Calculated properties

| crystal | space group | method | result |
|---|---|---|---|
| C26H24Cl6N2O2Pt | P-1 | DFT-HSE06 | calculated minimum vertical gap between the valence and conduction bands 2.88 eV; calculated band gap including spin-orbit coupling 2.88 eV; calculated minimum direct band gap with spin-orbit coupling 2.93 eV |
| cesium sodium plutonium oxide CsNaPuO3 | P21/m | DFT-HSE06 | calculated minimum vertical gap between the valence and conduction bands 2.86 eV |
| Cs3InV2Cl9 | C2/m | DFT-HSE06 | calculated minimum vertical gap between the valence and conduction bands 0.94 eV |
| barium selenite | P21/m | GW (G0W0 from r2SCAN) | calculated minimum vertical gap between the valence and conduction bands 6.55 eV; spectral weight of the quasiparticle peak at the VBM 0.79; renormalisation factor Z at the conduction-band minimum 0.83; calculated band gap including spin-orbit coupling 6.55 eV; calculated minimum direct band gap with spin-orbit coupling 6.55 eV |